According to DFT (r2SCAN), monoclinic B3As2PO12 in C2 has a magnetization M of 0.0 μB/atom. According to r2SCAN+rVV10, Na2CaTeI2 in I4/mmm has a magnetization M of 0.0 μB/atom. At the DFT (r2SCAN) level, orthorhombic TiCrBN in Cmcm shows a magnetization M of 0.0 μB/atom. According to DFT (r2SCAN), rhombohedral MgSnO3 in R3m has a magnetization M of 0.0 μB/atom. According to DFT (r2SCAN), Rb3CuO3 in P63/m (remark: the magnetic order is undecided) has a magnetization M of 0.3 μB/atom. At the DFT (PBEsol) level, NaAlSiO4 in I-4 shows a magnetization M of 0.0 μB/atom. At the DFT (r2SCAN) level, cubic LiYPtSn in F-43m shows a magnetization M of 0.0 μB/atom. According to r2SCAN+rVV10, trigonal HfGe2N4 in P-3m1 has a magnetization M of 0.0 μB/atom. At the r2SCAN+rVV10 level, tetragonal BaHI in P4/nmm shows a magnetization M of 0.0 μB/atom. At the DFT (r2SCAN) level, RbAl(SeO4)2 in P-3m1 shows a magnetization M of 0.0 μB/atom. At the DFT (r2SCAN) level, orthorhombic KLi2F3 in Immm shows a magnetization M of 0.0 μB/atom. According to DFT (r2SCAN), hexagonal Zr2NiAl3 in P63/mmc has a magnetization M of 0.3 μB/atom.